Simulation summary

Task: estimate the PBEsol result for Au2SnBi (#156).
Answer: volume of the conventional unit cell 381.9 Å³ and number of formula units Z 4